Computed values

Compound & Space group & System & Theory & Remark & Surface energy σ [J m⁻²] \\
\hline
rutile SnO2 & P42/mnm & (101) surface, 13.3 Å film & SevenNet-0+D3(BJ) (machine-learned potential) & - & 1.62 \\
La$_{2}$GeSi$_{2}$ & Cmcm & (131) facet & r2SCAN & - & 0.78 \\
MgLa$_{2}$ & Cmcm & (001) facet, 14.3 Å slab & PBEsol & doubtful: the cells may differ in a second way, such as a distortion that only some of them made, so their differences needn't come from the stated change & 0.84 \\
KTlI$_{2}$ & R$\bar{3}$m & (11$\bar{2}$0) facet, 7.4 Å slab & LDA & - & 0.25 \\